DFT results

MgGaMoO4 [Imma] / r²SCAN+U / max. phonon frequency: 733 1/cm / zone-center wavenumber νLO of the highest longitudinal mode: 732 1/cm / mean phonon frequency: 387 1/cm / Debye temperature from the first moment of the phonon density of states: 742 K / max. phononic bandgap width: 27 1/cm / E_ZPE: 71.9 meV atom⁻¹
LaScSe3 [Pnma] / r²SCAN+rVV10 (remark: may be too low, without LO-TO splitting) / max. phonon frequency: 318 1/cm
InSb3F18 [P-3c1] / r²SCAN+rVV10 / max. phonon frequency: 728 1/cm / mean phonon frequency: 308 1/cm / Debye temperature from the first moment of the phonon density of states: 591 K / max. phononic bandgap width: 70 1/cm / E_ZPE: 57.3 meV atom⁻¹ / isochoric specific heat capacity (298 K): 0.537 J g⁻¹ K⁻¹
monoclinic Ag2TeS3 [Cc, monoclinic] / r²SCAN / max. phonon frequency: 367 1/cm / zone-center wavenumber νLO of the highest longitudinal mode: 367 1/cm / mean phonon frequency: 151 1/cm / Debye temperature from the first moment of the phonon density of states: 289 K / max. phononic bandgap width: 61 1/cm / E_ZPE: 28.0 meV atom⁻¹
orthorhombic Li2FeBr4 [Cmmm, orthorhombic] / r²SCAN+U / max. phonon frequency: 316 1/cm / zone-center wavenumber νLO of the highest longitudinal mode: 316 1/cm / mean phonon frequency: 137 1/cm / Debye temperature from the first moment of the phonon density of states: 263 K / max. phononic bandgap width: 11 1/cm / E_ZPE: 25.5 meV atom⁻¹
monoclinic Cd2PCl2 [P2_1/c, monoclinic] / r²SCAN / max. phonon frequency: 474 1/cm / mean phonon frequency: 158 1/cm / Debye temperature from the first moment of the phonon density of states: 303 K / max. phononic bandgap width: 107 1/cm / E_ZPE: 29.3 meV atom⁻¹ / isochoric specific heat capacity (298 K): 0.357 J g⁻¹ K⁻¹
hexagonal perovskite rubidium magnesium hydride / r²SCAN / max. phonon frequency: 1332 1/cm / mean phonon frequency: 579 1/cm / Debye temperature from the first moment of the phonon density of states: 1111 K / max. phononic bandgap width: 129 1/cm / E_ZPE: 107.7 meV atom⁻¹ / isochoric specific heat capacity (298 K): 0.624 J g⁻¹ K⁻¹
α-TiPd / r²SCAN / max. phonon frequency: 238 1/cm
Zn3Mn9O16 [P-4m2] / r²SCAN+U / max. phonon frequency: 699 1/cm / zone-center wavenumber νLO of the highest longitudinal mode: 687 1/cm / mean phonon frequency: 361 1/cm / Debye temperature from the first moment of the phonon density of states: 693 K / max. phononic bandgap width: 0 1/cm / E_ZPE: 67.2 meV atom⁻¹
α-ZrSi [Pnma] / r²SCAN / max. phonon frequency: 405 1/cm / mean phonon frequency: 253 1/cm / Debye temperature from the first moment of the phonon density of states: 485 K / max. phononic bandgap width: 73 1/cm / E_ZPE: 47.0 meV atom⁻¹ / isochoric specific heat capacity (298 K): 0.366 J g⁻¹ K⁻¹
tetragonal MgV4O9 [P4/n, tetragonal] / r²SCAN+U / max. phonon frequency: 1068 1/cm / zone-center wavenumber νLO of the highest longitudinal mode: 1066 1/cm / mean phonon frequency: 405 1/cm / Debye temperature from the first moment of the phonon density of states: 778 K / max. phononic bandgap width: 213 1/cm / E_ZPE: 75.4 meV atom⁻¹
trigonal Sr3SeS2 [P-3m1, trigonal] / r²SCAN+rVV10 / max. phonon frequency: 280 1/cm / zone-center wavenumber νLO of the highest longitudinal mode: 280 1/cm / mean phonon frequency: 148 1/cm / Debye temperature from the first moment of the phonon density of states: 285 K / max. phononic bandgap width: 0 1/cm / E_ZPE: 27.6 meV atom⁻¹
τ-boride Mo2Co21B6 / r²SCAN / max. phonon frequency: 591 1/cm / mean phonon frequency: 289 1/cm / Debye temperature from the first moment of the phonon density of states: 555 K / max. phononic bandgap width: 153 1/cm / E_ZPE: 53.8 meV atom⁻¹ / isochoric specific heat capacity (298 K): 0.405 J g⁻¹ K⁻¹
Lu2O2(O2) [C2/m] / r²SCAN / max. phonon frequency: 914 1/cm / mean phonon frequency: 342 1/cm / Debye temperature from the first moment of the phonon density of states: 656 K / max. phononic bandgap width: 306 1/cm / E_ZPE: 63.6 meV atom⁻¹ / isochoric specific heat capacity (298 K): 0.283 J g⁻¹ K⁻¹
tetragonal BaLaRhO4 [I4mm, tetragonal] / r²SCAN (remark: has imaginary modes; may be too low, without LO-TO splitting) / max. phonon frequency: 696 1/cm
triclinic C6H4CuN5 [P-1, triclinic] / r²SCAN+rVV10 / max. phonon frequency: 3211 1/cm / mean phonon frequency: 979 1/cm / Debye temperature from the first moment of the phonon density of states: 1878 K / max. phononic bandgap width: 1516 1/cm / E_ZPE: 182.0 meV atom⁻¹ / isochoric specific heat capacity (298 K): 0.774 J g⁻¹ K⁻¹